compound; space group; theory; cell volume [Å³]; number of atoms in the cell
ClF6; Im-3m, cubic; r²SCAN; 199.5; 14